DFT results

crystal	space group	method	result
RbAuO2	Cmcm, #63	WC	cell volume V 352.2 Å³; number of atoms in the cell 16; volume per atom 22.01 Å³
BaSrHfSnO6	P4/nmm, #129	r²SCAN	cell volume V (20 atoms) 280.4 Å³
Cs2LiGaBi2	Ibam, #72	r2SCAN+rVV10	cell volume V (Z = 4) 870.0 Å³; volume per atom 36.25 Å³
Sc2Pd3Sn	P-3m1, #164	r²SCAN	cell volume V 211.6 Å³; number of atoms in the cell 12
Sn3PtS8	C2/m, #12	PBE+D3(BJ)	cell volume V 513.0 Å³; number of atoms in the cell 24
Pd9InSb2	P-3m1	r2SCAN+SOC	cell volume V 193.3 Å³; number of atoms in the cell 12
LiBiO2	P63/mmc, #194	GGA-PBEsol	cell volume V 134.1 Å³; number of formula units Z 2
MnNi2	Cm, #8	optPBE-vdW	cell volume V (12 atoms) 137.7 Å³
Y2Pt3CuGe4	P-4m2, #115	r²SCAN	cell volume V 181.1 Å³; number of formula units Z 1
BeSnPAs	I212121, #24	LDA	cell volume V (Z = 4) 322.8 Å³; volume per atom 20.18 Å³
C9H10O4	P21, #4	r2SCAN+rVV10	cell volume V 414.5 Å³; number of formula units Z 2
Li2B3C2N	Cmcm, #63	r²SCAN	cell volume V (32 atoms) 264.3 Å³
Tb6C3Se2	C2/m, #12	r²SCAN	cell volume V 476.3 Å³; number of formula units Z 2
Cu5Si2	Pmmn	r²SCAN	cell volume V (Z = 4) 335.4 Å³
Si3GeO8	R-3, #148	rigid-ion Morse (force field)	cell volume V (hexagonal axes) 296.9 Å³; number of formula units Z 3
MgSnVO3F3	Pca21, #29	r²SCAN	cell volume V 403.2 Å³; number of formula units Z 4